Simulation summary

Task: estimate the DFT-r2SCAN result for Nb3W2Mo3 (Immm) (ε_biax = -1% in the (001) plane).
Answer: largest Nb–ligand distance in the first coordination shell 3.204 Å and out-of-plane strain normal to (001) 0.892 %